First-principles data

| Compound | Symmetry | Method | Mn quadrupolar coupling constant CQ (absolute value) [MHz] | Highest NQR transition frequency for Mn [MHz] | Main component Vzz of the EFG tensor at Co [×10²¹ V/m²] | Co quadrupolar coupling constant CQ (absolute value) [MHz] | Highest NQR transition frequency for Co [MHz] |
|---|---|---|---|---|---|---|---|
| orthorhombic IrCoMnTa | Pmmm | r2SCAN | 15.6 | 4.56 | 1.20 | 12.2 | 2.59 |